First-principles data

Task: estimate the PBEsol+D3(BJ) result for ZnSiPBi (space group Cc).
Answer: cell volume per atom 22.8 Å^3/atom

Task: estimate the rSCAN result for MgBe3Se4 (space group P-43m, no. 215).
Answer: cell volume per atom 19.3 Å^3/atom

Task: estimate the DFT (r2SCAN) result for the (100) surface of DyMoB4 (space group Pbam) (ending in B (out of DyMoB) over B, DyMoB (out of DyMoB2) and B).
Answer: outward relaxation of surface B atoms relative to the slab center -0.28 Å

Task: estimate the hybrid DFT (HSE06) result for VRh3 (space group R-3m).
Answer: density of states N(E) averaged over approximately E_F ± 0.4 eV 0.431 states/eV per atom and maximum phonon frequency at Γ (simulation cell) 288.9 cm⁻¹

Q: What does r2SCAN+rVV10 shifted to the HSE06 gap give for ZnBr2·2H2O (space group Immm)?
A: The direct absorption onset at α = 1 μm⁻¹ is 5.09 eV, the theoretical optical absorption onset relative to E_g is 0.04 eV, the direct absorption onset at α = 10 μm⁻¹ is 5.76 eV, the α at 589 nm (direct transitions only) is 0.00 per μm and the theoretical maximum power conversion efficiency of a 0.5 μm thick solar cell from direct absorption is 0.0 %.

Task: estimate the r2SCAN+U result for Sr3LaMn2W2O12 (space group P1, no. 1).
Answer: stiffness coefficient c11 225 GPa, stiffness coefficient c12 104 GPa, stiffness coefficient c13 113 GPa, stiffness coefficient c22 198 GPa, stiffness coefficient c23 101 GPa and stiffness coefficient c33 224 GPa

Task: estimate the hybrid DFT (HSE06) result for an O self-interstitial (O_i) in In(SeO3)(OH) (space group P-1, no. 2) (remark: further charges may be stable).
Answer: (2-/0) CTL above the VBM 3.64 eV and (2-/0) CTL below the CBM 1.52 eV

Task: estimate the r2SCAN+rVV10 result for CsIn2NpBr6 (space group R3, no. 146).
Answer: enthalpy of formation -1.43 eV/atom

Task: estimate the PBE0 result for the Si-Mg pair (Si_Al–Mg_Al) in corundum (Al2O3) (remark: some electrons of Mg_Al–Si_Al(-4) may be the host's own).
Answer: (4-/2-) CTL above the VBM 8.46 eV

Q: What does hybrid DFT (HSE06) give for Ag diffusing interstitially in orthorhombic Si2N2O (q = 0, unpaired electrons: 1)?
A: The migration barrier along [0 0 1] is 0.47 eV.

Task: estimate the DFT (r2SCAN) result for Co2TiIn (space group P4/mmm, no. 123) (remark: metallic, and in good metals electrons carry most of the heat).
Answer: Pugh's ratio B/G 1.63, v_l 5.54 km/s, transverse acoustic velocity 3.22 km/s, average sound speed v_avg 3.57 km/s, θ_D 439 K and minimum lattice thermal conductivity κ_min 1.1 W/(m K)

Task: estimate the DFT (r2SCAN) result for TiTaCrRh (space group P4mm, no. 99).
Answer: Ti 3d PDOS at E_F (states/eV/Ti atom) 0.25, Ta 5d PDOS at E_F (states/eV/Ta atom) 0.22, Cr 3d PDOS at E_F (states/eV/Cr atom) 0.64 and Rh 4d PDOS at E_F (states/eV/Rh atom) 0.27

Task: estimate the r2SCAN+U and HSE06 result for AgFeF4 (space group Cmcm).
Answer: max. polar LO freq. 618 cm⁻¹

Task: estimate the DFT-PBEsol result for Mn2FeB2 (space group P4/mbm, no. 127).
Answer: electron-phonon resistivity at 300 K 32.0 μΩ·cm

Q: What does hybrid DFT (HSE06) give for Fe3Ga (space group Immm, no. 71) (uniaxial [010] strain of +2%)?
A: The magnetic moment is 2.17 μ_B/atom.

Q: What does r2SCAN, against HSE06's band edges give for substitutional Mn on the Hf site (Mn_Hf) in Ba4HfO6 (space group R-3c, no. 167)?
A: The E_C − E_D is 3.80 eV and the defect acceptor level above the valence band edge is 2.76 eV.